Simulation summary

r2SCAN+U fit to orders gives KVMoF6 (Cm) (transition: Curie) a mean-field TC from exchange constants fitted to the energies of magnetic configurations of 243 K.